Computed values

Cu3Au-type PtNi3 | DFT-PBEsol | current weighted mean free path at 300 K 34 nm | currents spin polarisation towards the majority 67 %
Co3Fe5 (space group P4/mmm, tetragonal) | DFT-PBEsol | current weighted mean free path at 300 K 59 nm | currents spin polarisation towards the majority 91 %
FeNb2B2 (space group P4/mbm, tetragonal) | DFT-PBEsol | current weighted mean free path at 300 K 4.9 nm | size of the currents spin polarisation 0.0 %